Simulation summary

Task: estimate the GFN1-xTB (tight binding) result for B5N4As [I-4].
Answer: volume of the unit cell 145.0 Å³ and number of atoms in the cell 20

Task: estimate the WC result for fluorite-type GeO2.
Answer: unit cell volume 112.0 Å³ and number of atoms in the cell 12

Q: What does PBE+D3(BJ) give for rhombohedral Bi2Se3?
A: The unit cell volume (hexagonal axes, 15 atoms) is 421.3 Å³ and the volume per atom is 28.09 Å³.

Q: What does r2SCAN+U give for Ba8LuCr7F40 [P1]?
A: The cell volume V is 793.0 Å³, the number of atoms in the cell is 56 and the volume per atom is 14.16 Å³.

Q: What does HSE06+D3 give for ordered In0.75Ga0.25N [I-42m]?
A: The cell volume V (16 atoms) is 223.8 Å³ and the volume per atom is 13.99 Å³.

Q: What does GGA-PBEsol give for PtPd3Te8 [P-3m1]?
A: The unit cell volume is 287.8 Å³ and the number of atoms in the cell is 12.

Task: estimate the r²SCAN result for KGdO2 [R-3m].
Answer: unit cell volume (hexagonal axes, 12 atoms) 199.6 Å³ and volume per atom 16.63 Å³

Task: estimate the SCAN result for Ba4Ru6O19 [I23].
Answer: conventional cell volume (58 atoms) 831.1 Å³

Task: estimate the r²SCAN result for Er12Os7 [P-3].
Answer: volume of the conventional unit cell (Z = 1) 422.2 Å³

Task: estimate the GGA-PBEsol result for Ca3Cu6As3SbP2 [P31m].
Answer: volume of the unit cell 278.9 Å³, number of atoms in the cell 15 and volume per atom 18.59 Å³

Task: estimate the LDA result for V2Cr3 [I4/mmm].
Answer: cell volume (Z = 2) 114.4 Å³ and volume per atom 11.44 Å³

Q: What does r²SCAN give for ScInTe2 [R3m]?
A: The unit cell volume (hexagonal axes, 12 atoms) is 374.5 Å³.

Task: estimate the r²SCAN result for Zn4P [Pm-3m].
Answer: unit cell volume 101.4 Å³, number of formula units Z 1 and volume per atom 20.28 Å³

Task: estimate the GGA-PBE result for Ni3PdS4 [P42/m].
Answer: conventional cell volume (Z = 2) 247.0 Å³ and volume per atom 15.44 Å³

Q: What does r²SCAN give for L12 TiPd3 [Pm-3m]?
A: The unit-cell volume (4 atoms) is 58.98 Å³.

Task: estimate the r²SCAN result for Ta8Tc [I4/mmm].
Answer: unit cell volume 315.9 Å³ and number of formula units Z 2